AgCu3Ni2Sn2 (R-3m) was studied in MACE-MPA-0 (machine-learned potential), where its unit cell volume (hexagonal axes) equals 351.4 Å³, its number of atoms in the cell equals 24 and its volume per atom equals 14.64 Å³.